Q: What does r2SCAN+rVV10 give for amorphous In75Zn25 oxide (remark: a learned potential made the glass)?
A: The density is 6.61 g/cm³.

Task: estimate the r2SCAN+U result for PdF2-type NiF$_2$ (Pa$\bar{3}$).
Answer: density 5.28 g/cm³ and energy above competing phases 41 meV/atom
When NiF2 (P42/mnm) is measured, the density is 4.7 g/cm³ (298 K).

Task: estimate the DFT (r2SCAN) result for non-crystalline CoZr (atomic ratio Co:Zr = 89:11) (remark: a learned potential made the glass; some cells are partly ordered).
Answer: density 8.57 g/cm³

Q: What does r2SCAN+rVV10 give for amorphous Hf48Y35Al11Ti6 oxide (remark: a learned potential made the glass)?
A: The density is 7.14 g/cm³.

Task: estimate the r2SCAN+rVV10 result for SnReSe$_4$ (C2/m).
Answer: density 7.087 g/cm³, mean distance to the nearest neighbour 2.572 Å, lattice constant a 13.45 Å, lattice constant b 3.726 Å, lattice constant c 6.649 Å and β of the conventional cell 119.2 °

Task: estimate the r2SCAN+rVV10 result for Ta$_{20.8}$Zr$_{5.5}$Al$_{4.3}$O$_{69.4}$ glass (remark: a learned potential made the glass).
Answer: density 6.88 g/cm³

Task: estimate the DFT (r2SCAN) result for In4GeSb2Te (I-42m).
Answer: density 5.51 g/cm³ and cohesive energy 2.85 eV/atom

Q: What does DFT (r2SCAN) give for SnSi$_3$ (P2$_1$/c)?
A: The density is 3.49 g/cm³, the energy above competing phases is 71 meV/atom, the cohesive energy is 4.24 eV/atom and the states at Fermi level is 0.09 per eV per atom.

Task: estimate the DFT (r2SCAN) result for Pt$_4$Ge (P4/nbm).
Answer: density 17.75 g/cm³, energy above competing phases 110 meV/atom, cohesive energy 5.47 eV/atom and states at Fermi level 0.56 per eV per atom

Task: estimate the DFT (r2SCAN) result for TiIn (P4/mmm).
Answer: density 7.134 g/cm³, mean distance to the nearest neighbour 2.979 Å, lattice constant a 2.979 Å, lattice constant c 4.267 Å and mean distance from the In site to its 12 nearest neighbours 2.992 Å

Q: What does r2SCAN+rVV10 give for C$_{12}$H$_{10}$Cl$_2$CsN$_2$O$_4$ (P$\bar{1}$)?
A: The density is 2.03 g/cm³.

Q: What does DFT (r2SCAN) give for PtTl (P6$_3$/mmc)?
A: The density is 15.24 g/cm³, the energy above competing phases is -43 meV/atom, the cohesive energy is 4.07 eV/atom and the states at Fermi level is 0.30 per eV per atom.

Q: What does DFT (r2SCAN) give for LaY$_{14}$Zr (P4/mmm)?
A: The density is 4.64 g/cm³.

Q: What does hybrid DFT (HSE06) give for SnSi$_3$O$_8$ (P3m1)?
A: The density is 2.377 g/cm³, the mean distance to the nearest neighbour is 1.625 Å, the lattice constant a is 5.417 Å, the lattice constant c is 9.096 Å, the mean distance from Si to its 4 nearest neighbours is 1.614 Å and the mean distance from Sn to its 4 nearest neighbours is 1.872 Å.

Task: estimate the DFT (r2SCAN) result for amorphous Zr50Nb29Ta21 (remark: a learned potential made the glass).
Answer: density 8.822 g/cm³, mean coordination 12.624, mean bond length 3.113 Å and formation energy 0.175 eV/atom

Q: What does DFT (r2SCAN) give for ZnAl$_2$SiN$_4$ (Pmc2$_1$)?
A: The density is 4.09 g/cm³, the energy above competing phases is 7 meV/atom and the cohesive energy is 5.36 eV/atom.